DFT results

Within r2SCAN, CuNd3GeS7 (space group P6_3) is found to have a maximum thickness-shear-mode (TSM) coupling coefficient k² of 8.6 %, a largest effective e31 of a substrate-clamped film of 0.95 C/m2 and a highest figure of merit for piezoelectric energy harvesting of 5.7 GPa.
Within r2SCAN, ScLiS2 (space group R-3m) is found to have a specific heat cv at 298 K of 0.774 kJ/(kg K).
Within N12, Al2NP (space group R3m) ((0001) plane strained biaxially by -1.5%) is found to have a V/N of 14.0 A^3/atom.
Within MS-B86bl, Pd2Si (space group P-62m) is found to have a calculated electronic band gap of 0.00 eV. Measurements on it find a band gap of 0 eV (a metal, no gap).
LiInTe2 (space group P3m1) was studied in r2SCAN, where its theoretical density equals 5.223 g cm⁻³, its mean NN distance equals 2.822 angstrom, its unit-cell parameter a equals 4.293 angstrom, its c-axis length equals 7.509 angstrom and its average In-site bond length (6 nearest neighbors) equals 3.004 angstrom. Experimentally, LiInTe2 (tetragonal, I-42d) has a density of 4.87 g/cm³.
The (100) surface of Ba2SeO5 (space group I4mm) (ending in 2 O over Ba2SeO, from the bulk band edges) was studied in r2SCAN, where its CBM depth below vacuum equals 3.34 eV.
HfCr2MnS6 (space group R3) was studied in r2SCAN, where its absolute value of the spin moment μS at the Mn site (SOC included) equals 4.18 μB, its absolute value of the spin moment μS at the Cr site (SOC included) equals 2.70 μB and its total spin moment M_spin with spin–orbit coupling (SOC) equals 1.00 μB per formula unit.
Within r²SCAN+U, PuLiO3 (space group Pnma) is found to have a ⟨q_Bader⟩(Li) of 0.91 e, a ⟨q_Bader⟩(Pu) of 2.64 e and a ⟨q_Bader⟩(O) of -1.18 e.